Computed values

HSE predicts that a carbon-on-nitrogen substitution in Ba2ZnN2 (I4/mmm) has an E(+/0) - E_VBM of 0.41 eV, an E_CBM - E(+/0) of 0.87 eV, an E(0/-) - E_VBM of 0.90 eV and an E_CBM - E(0/-) of 0.38 eV.
r²SCAN predicts that SrGe (strontium monogermanide) (Cmcm) has a 4s orbital population per Ge atom (occupied states) of 1.6, a centroid of the occupied Ge 4s PDOS (EF = 0) of -8.27 eV, a 4p orbital population per Ge atom (occupied states) of 3.5 and a centroid of the occupied Ge 4p PDOS (EF = 0) of -2.17 eV.
r²SCAN gives ScIrGa2 (Cmcm) (at p = 1.5 GPa) a frequency of the lowest Γ-point optical mode (negative values denote imaginary frequencies) of 67.55 1/cm.
r²SCAN gives CoNiSi2 (Pmc21) (ε_biax = -0.5% in the (001) plane) a DOS near EF (about ±0.2 eV) of 0.311 states/eV per atom, a strain-induced change in total energy of 0.562 meV/atom and a ⟨σ∥⟩ (tension positive) of -1.571 GPa.
r2SCAN+U+rVV10 gives K3Mn2Br2Cl5 (I4/mmm) a mh (∥ ab) of 5.7 m_0 and a m*h,∥c of 2.5 m_0.
r2SCAN+rVV10 gives CaLa2P2 (P4/mbm) a K0 of 67 GPa.
r2SCAN+U predicts that BaNiO2 (P4/nmm) has a ρ_calc of 6.37 g/cm3.
r²SCAN predicts that AgGa8Al2 (P4/mmm) has a Drude plasma energy ħΩ_p of 8.90 eV, an rms Fermi velocity ⟨v_F²⟩^(1/2) of 12.6 ×10⁵ m/s, a resistivity–mean free path product (ρλ) of 8.28 ×10⁻¹⁶ Ω m², a lowest plasma frequency ωp of 7.03 eV, a highest plasma frequency ωp in any direction of 9.71 eV and a best-axis ρλ of 7.16 ×10⁻¹⁶ Ω m².
r²SCAN gives Ag2MnTi2S6 (P-31m) a paramagnetic Curie–Weiss temperature of -4.9 K.
r²SCAN gives Sr3Ag3Ga (C2/m) a ρλ product along the least favorable axis of 42.1 ×10⁻¹⁶ Ω m².
r²SCAN predicts that Pd8AlP2 (C2/m) has a C_abs/V of a small sphere in water (400–700 nm) of 20 μm²/μm³ and a C_abs/V of a small sphere in water (700–1350 nm) of 5.1 μm²/μm³.
GGA-PBEsol gives Cd3Zn3SeTe5 (P3m1) (+3% axial strain in the [0001] direction) a frequency of the lowest Γ-point optical mode (negative values denote imaginary frequencies) of 20.99 1/cm.
HSE gives SiTe2 (silicon ditelluride) (Fd-3m) a frequency of the lowest Γ-point optical mode (negative values denote imaginary frequencies) of 38.32 1/cm.
r2SCAN+U predicts that NaNi2IO6 (R-3) (temperature: 300) has a 4-phonon to total scattering rate ratio τ_4ph⁻¹/τ_tot⁻¹ for heat-carrying modes (phonon BTE, r2SCAN+U, 300 K) of 13.8 % and a MFP above which phonons contribute half of κL at room temperature from the Boltzmann transport equation with r²SCAN+U of 31.1 nm.
r²SCAN predicts that Sc5CuIn3 (P63/mcm) has a density of states at the Fermi energy of 0.77 per eV per atom.
r²SCAN predicts that Y5Si3C (P63/mcm) has an unscreened Drude plasma energy of 1.95 eV, a minimum principal-axis bare plasma energy ħω_p,min of 1.15 eV, an energy of the lowest plasmon mode of 14.55 eV, an αs (opaque sample) of 53 %, a luminous transmittance of a 10 nm thick film of 28 % and a width of the hyperbolic region of 0.00 eV.
r²SCAN gives Ni2BiS (I-42d) a real part of the relative permittivity at 633 nm of -3.5 and an ε2 at 633 nm of 21.
the Boltzmann equation for a metal (on r2SCAN's electron-phonon coupling, with PBEsol's spin-orbit correction) gives BiSc4Te3 (P-6m2) (spin-orbit: if heavy) an intrinsic (phonon-limited) resistivity ρe-ph at room temperature (r²SCAN plus SOC correction, if any) of 38.63 μΩ cm, a minimum over directions of the phonon-limited resistivity ρ at room temperature (r2SCAN, with SOC correction if any) of 31.14 μΩ cm, a ρ_max/ρ_min over directions (r2SCAN, SOC-corrected where applicable) of 1.41, an electron mean free path λ at room temperature (r2SCAN, with any SOC correction) of 6.8 nm, an electron mean free time in the Drude model at room temperature of 16.5 fs and a ρ(300 K) for 8 nm × 8 nm wire (r2SCAN, SOC-corrected where applicable) of 51.4 μΩ cm.
r²SCAN predicts that Ag2Cu2F7 (Fd-3m) has a V/N of 12.6 Å^3/atom.
r2SCAN+rVV10 gives PdInTe4 (C2/m) (remark: metallic, and in good metals electrons carry most of the heat) a Pugh's ratio B/G of 2.55, a speed of longitudinal sound waves of 3.29 km s⁻¹, a transverse sound velocity of 1.67 km s⁻¹, an average sound velocity of 1.87 km s⁻¹, a θD of 185 K and a lower limit of lattice thermal conductivity of 0.41 W/(m K).
r2SCAN+rVV10 gives the fcc Co (111)/tetragonal PbTiO3 (100) interface a minimum distance across the interface d_min of 2.01 Å and an interfacial dipole energy of 1.11 eV.
r²SCAN predicts that AuNbSe2 (P63/mmc) has an Im ε_inter at ħω = 3 eV of 11 and an Im ε_inter at ħω = 5 eV of 12.
r²SCAN predicts that SrNiOS (P4/nmm) has an isochoric specific heat capacity (298 K) of 0.462 J/g·K.
r²SCAN predicts that Ni9ZnSb2 (P4/mmm) has a density of states at the Fermi energy including spin-orbit interaction of 0.50 per eV per atom.